La2YBi3 intermetallic [#139] by r2SCAN+rVV10 => mean Bader effective charge QB of La 1.54 e, mean Bader effective charge QB of Y 1.72 e, mean Bader effective charge QB of Bi -1.60 e